Calculated properties

orthorhombic RbNp₂Cl₇ in Cmmm, no. 65 by r²SCAN+rVV10 → conduction-band effective mass 8.20 mₑ
Sr2ZnHfS5 in Cmc21 by r²SCAN → conduction-band effective mass 0.54 mₑ
tetragonal AgAl₂AsSe₂ in I4̄m2, no. 119 by r²SCAN → conduction-band effective mass 0.19 mₑ
AgF2 in I4/mcm by r²SCAN → conduction-band effective mass 1.40 mₑ
trigonal KHgAlF₆ in P3̄1c, no. 163 by r²SCAN → conduction-band effective mass 0.87 mₑ
CuMn2InS4 in I-42m, on the lattice of CuMn2InSe4 by HSE → conduction-band effective mass 0.25 mₑ
4H-AgI, isolated sheet, number of layers: 1 by r²SCAN+D3(BJ) → conduction-band effective mass 0.43 mₑ
tetragonal AgInGeS₄ in I4̄, no. 82 by r²SCAN+rVV10 → conduction-band effective mass 0.27 mₑ
Fr8ZrTiTe8 in Amm2 by GGA-PBEsol (remark: doubtful) → conduction-band effective mass 2.13 mₑ
orthorhombic NaAuBr₄·2H₂O in Pnma, no. 62 by r²SCAN+rVV10 → conduction-band effective mass 0.74 mₑ
cubic MgZrRhIn in F4̄3m, no. 216 by r²SCAN → conduction-band effective mass 0.75 mₑ
monoclinic HfO₂ in P2₁/c, no. 14, -1.5% biaxial strain parallel to (001) by mBJ → conduction-band effective mass 1.37 mₑ